DFT results

Compound & Space group & Functional & r2SCAN electron-phonon coupling strength \\
\hline
tetragonal Sc$_{2}$BC$_{2}$ & No. 139 & linear response in r2SCAN & 0.31 \\